Calculated properties

Task: estimate the r²SCAN result for Ta2MoZn (space group P4/mmm).
Answer: bulk modulus B0 200 GPa

Q: What does r²SCAN give for V4Ru4Rh5 (space group I4/m)?
A: The DOS(EF) is 0.81 per eV per atom.

Task: estimate the r2SCAN+rVV10 result for Cs2InBi2 (space group C2/m).
Answer: plasma energy 0.88 eV, rms electron group velocity at EF 2.04 ×10⁵ m/s, interconnect figure of merit ρλ 147 ×10⁻¹⁶ Ω m², lowest plasma frequency ωp 0.59 eV, highest plasma frequency ωp in any direction 1.19 eV and resistivity × MFP along the best axis 90.8 ×10⁻¹⁶ Ω m²

Task: estimate the r²SCAN result for La8Ag2In (space group C2/m).
Answer: spectral width of the hyperbolic regime 0.00 eV and mean ε2 over 800–2500 nm (interband only, no Drude term) 51

Task: estimate the MS1 result for a BiSb3Se6(100) slab (space group P21/m) (11.4 Å slab) (remark: doubtful: it includes the strain energy of another functional's geometry).
Answer: surface energy 0.16 J/m2

Task: estimate the r2SCAN+U+rVV10 result for Cs3TlMn2Br8 (space group P-3m1).
Answer: thallium electric field gradient (Vzz) -6.24 ×10²¹ V/m², asymmetry parameter of the electric field gradient at Tl 0.00, manganese electric field gradient (Vzz) -3.38 ×10²¹ V/m², asymmetry parameter of the electric field gradient at Mn 0.00, Mn quadrupolar coupling constant CQ (absolute value) 27.0 MHz and highest NQR transition frequency for Mn 8.10 MHz

Q: What does r²SCAN give for Hf4VSn3 (space group I4/mcm)?
A: The Sn 5p orbital occupancy per atom is 3.0 and the centroid of the occupied Sn 5p PDOS (EF = 0) is -3.23 eV.

Q: What does r²SCAN give for Li2ThTe3 (space group C2/m)?
A: The electronic band gap at the r2SCAN level without SOC is 1.67 eV.